SnVPtS6 in Cm was studied in PBEsol+DMFT, where its electronic heat capacity coefficient γ equals 44.181 mJ/(mol K²).
Within PBEsol+DMFT, the (100) surface of WTiO4 in P21212 (7.0 Å film) is found to have an electronic heat capacity coefficient γ of 18.660 mJ/(mol K²).
Within PBEsol+DMFT, the (010) surface of orthorhombic PtNi₂ in Cmcm (11.0-Å-thick slab) is found to have an electronic heat capacity coefficient γ of 43.86 mJ/(mol K²).
rhombohedral Zr₃VTe₈ in R3̄m was studied in PBEsol+DMFT, where its electronic heat capacity coefficient γ equals 49.94 mJ/(mol K²).
TiIn in P21/m was studied in PBEsol+DMFT, where its electronic heat capacity coefficient γ equals 8.122 mJ/(mol K²).
rhombohedral TiTaC₂ in R3m was studied in PBEsol+DMFT, where its electronic heat capacity coefficient γ equals 4.688 mJ/(mol K²).
Within PBEsol+DMFT, orthorhombic RuNi₃Cu₄ in Cmm2 is found to have an electronic heat capacity coefficient γ of 43.320 mJ/(mol K²).
Within PBEsol+DMFT, tetragonal SrRhGa in P4/nmm is found to have an electronic heat capacity coefficient γ of 2.043 mJ/(mol K²).
Within PBEsol+DMFT, orthorhombic Ni₃SnSe₄ in Amm2 is found to have an electronic heat capacity coefficient γ of 34.216 mJ/(mol K²).
HfVMo2N2 in Amm2 (on the lattice of TiVMo2N2) was studied in PBEsol+DMFT, where its electronic heat capacity coefficient γ equals 9.528 mJ/(mol K²).
cubic CuVO₃ in Im3̄ was studied in PBEsol+DMFT, where its electronic heat capacity coefficient γ equals 26.725 mJ/(mol K²).
Within PBEsol+DMFT, tetragonal Ti₄SnGeAs₂Te₄ in I4̄2m is found to have an electronic heat capacity coefficient γ of 16.72 mJ/(mol K²).
tetragonal BaRhIrSi₂ in I4̄m2 was studied in PBEsol+DMFT, where its electronic heat capacity coefficient γ equals 2.790 mJ/(mol K²).
orthorhombic TaNbAsP in Pmm2 was studied in PBEsol+DMFT, where its electronic heat capacity coefficient γ equals 0.492 mJ/(mol K²).
Within PBEsol+DMFT, tetragonal ordered Hf₀.₅Ti₀.₅Ir in P4/mmm (superlattice with 1/1 periodicity) is found to have an electronic heat capacity coefficient γ of 5.188 mJ/(mol K²).
Within PBEsol+DMFT, orthorhombic TaMn₂AlB₄ in Pmmm is found to have an electronic heat capacity coefficient γ of 51.056 mJ/(mol K²).